Calculated properties

Q: What does DFT-r2SCAN give for PbBiO2Br (space group P4mm)?
A: The conventional cell volume is 123.8 Å³, the number of atoms in the cell is 5 and the volume per atom is 24.75 Å³.

Task: estimate the DFT-PBEsol result for tetragonal In₃NAs₂ (space group I4̄m2).
Answer: conventional cell volume 279.3 Å³ and number of atoms in the cell 12

Q: What does MACE-MPA-0 (machine-learned potential) give for monoclinic Sc₂GaZr₃N₆ (space group C2/m)?
A: The cell volume V (Z = 2) is 278.8 Å³.

Task: estimate the BEEF-vdW result for cubic K₃BiO₃ (space group I4̄3m).
Answer: unit cell volume (56 atoms) 1316 Å³

Task: estimate the DFT-r2SCAN result for rhombohedral Hf₃VWC₅ (space group R3m).
Answer: unit cell volume (hexagonal axes, 30 atoms) 337.3 Å³

Task: estimate the DFT-r2SCAN result for orthorhombic Ho₃Ir₃Ga₈ (space group Immm).
Answer: cell volume (Z = 2) 495.9 Å³

Task: estimate the DFT-r2SCAN result for Ti6IrGa (space group Pm-3).
Answer: volume of the unit cell (8 atoms) 127.8 Å³ and volume per atom 15.97 Å³

Task: estimate the DFT-r2SCAN result for trigonal Li₂BaMg(PO₄)₂ (space group P3̄).
Answer: unit-cell volume (Z = 1) 155.1 Å³